First-principles data

We ran DFT (PBEsol) on ordered ScAl0.5In0.5O3 (space group P2_1/c) and found that its minimum optical phonon frequency ω_min at the Γ point (imaginary modes negative) is 88.26 1/cm, its direction-averaged optical dielectric constant is 4.726 and its orientationally averaged refractive index in the long-wavelength limit is 2.174.
When CdSnTe4Tl2 (space group I-42m) is calculated with PET-OMat-S (machine-learned potential), the minimum optical phonon frequency ω_min at the Γ point (imaginary modes negative) is 18.81 1/cm.
We ran DFT (PBEsol) on K2GeCl6 (space group I4/m) (+1.5% shear strain between [100] and [001]) and found that its minimum optical phonon frequency ω_min at the Γ point (imaginary modes negative) is 25.44 1/cm, its direction-averaged optical dielectric constant is 3.056 and its orientationally averaged refractive index in the long-wavelength limit is 1.748.
When CuNiSb2 (space group P-3m1) (+2% biaxial strain in the (11-20) plane, other dimensions held) is calculated with HSE06 hybrid DFT, the minimum optical phonon frequency ω_min at the Γ point (imaginary modes negative) is 96.19 1/cm.